Calculated properties

r²SCAN+rVV10 run on melt-quenched amorphous SiAlON (19.8 at.% Si, 18.3 at.% Al, 52.1 at.% O and 9.9 at.% N) (remark: a learned potential made the glass) finished: dens. = 2.801 g/cm³, Young's modulus (Y) = 123.143 GPa, average cation coordination = 4.178, average bond length = 1.735 Å, ΔE_f = -2.701 eV per atom
r²SCAN+rVV10 run on amorphous Si54La40Zr6 oxide (remark: a learned potential made the glass) finished: mass density ρ_m = 4.38 g/cm³
DFT-r2SCAN run on Fe-Rh-Ga compound FeRhGa2 [I4/mmm] finished: crystallographic density D_x = 9.30 g/cm³, formation energy ΔE_cp relative to the most competing phases = 110 meV/atom, atomization energy per atom = 4.29 eV per atom, N(E_F) = 0.28 per eV per atom
DFT-r2SCAN run on Sr2Cu2BiSb (strontium copper bismuth antimonide) [C2/m] finished: crystallographic density D_x = 6.519 g/cm³, average nearest-neighbour interatomic distance = 2.875 Å, unit-cell parameter a = 19.52 Å, b-axis length = 4.567 Å, lattice parameter c = 7.918 Å, conventional unit cell angle β = 113.9 degrees
DFT-r2SCAN run on barium orthotellurate [P21/c] finished: crystallographic density D_x = 6.38 g/cm³, formation energy ΔE_cp relative to the most competing phases = -135 meV/atom, atomization energy per atom = 5.04 eV per atom
DFT-r2SCAN run on Ni2C (nickel carbide) [P42/mnm] finished: crystallographic density D_x = 7.537 g/cm³, average nearest-neighbour interatomic distance = 1.899 Å, unit-cell parameter a = 4.436 Å, lattice parameter c = 2.898 Å, mean distance between the carbon site and the 6 closest atoms = 1.902 Å
r²SCAN+D3(BJ) run on CuO7S2Ta [Cmcm] finished: crystallographic density D_x = 4.943 g/cm³, average nearest-neighbour interatomic distance = 1.670 Å, b-axis length = 7.209 Å, lattice parameter c = 7.090 Å, mean distance between the copper site and the 4 closest atoms = 2.233 Å
DFT-r2SCAN run on CaZr4As5 (calcium zirconium arsenide) [R-3m] finished: crystallographic density D_x = 6.06 g/cm³, formation energy ΔE_cp relative to the most competing phases = 25 meV/atom, atomization energy per atom = 5.25 eV per atom, N(E_F) = 0.40 per eV per atom
DFT-r2SCAN run on Zr-Ga compound Zr2Ga [I4/mcm] finished: crystallographic density D_x = 6.86 g/cm³, atomization energy per atom = 5.27 eV per atom, N(E_F) = 0.85 per eV per atom
r²SCAN+rVV10 run on In-Sn-Bi compound In5SnBi4 [P4/mmm] finished: crystallographic density D_x = 8.85 g/cm³
r²SCAN+rVV10 run on Ca2TiSn2O8 [C2/m] finished: crystallographic density D_x = 4.79 g/cm³, atomization energy per atom = 5.72 eV per atom
vdW-DF-cx run on Bi2Ge2S5 [P-3m1] finished: crystallographic density D_x = 5.84 g/cm³, formation energy ΔE_cp relative to the most competing phases = 43 meV/atom